formula & space group & theory & net spin moment μ_S from a spin-orbit calculation [μB per formula unit] \\
\hline
Rb₂PaNp₃O₁₂ & P-1 & r2SCAN+U & 1.89 \\
W₃Mn₃C & Fd-3m & DFT-r2SCAN & 3.04 \\